monoclinic GdAsO3 [P2_1/c], Mössbauer signal from 155Gd nuclei / r²SCAN / isomer shift against a source in SmPd3 (Gd): 0.62 mm/s / quadrupole coupling (Gd): 4.31 mm/s / field gradient Vzz (Gd): 9.80 ×10²¹ V/m² / field gradient's asymmetry (Gd): 0.72
GdCrO3 [Pnma], 155Gd Mössbauer spectrum / r²SCAN / isomer shift against a source in SmPd3 (Gd): 0.55 mm/s / quadrupole coupling (Gd): -6.02 mm/s / field gradient Vzz (Gd): -13.7 ×10²¹ V/m² / field gradient's asymmetry (Gd): 0.01